With r2SCAN, we obtain for the (110) surface of Sr4YIn5 (space group P4/mmm) (ending in Sr4YIn5 over Sr4YIn5) a Sr surface-atom displacement along the outward normal, referenced to the slab center of 0.12 Å and an Y surface-atom displacement along the outward normal, referenced to the slab center of -0.11 Å.

Calculations on ScNbNi4Al2 (space group P4/mmm) with r2SCAN yield a maximum ρλ over the transport axes of 12.0 ×10⁻¹⁶ Ω m².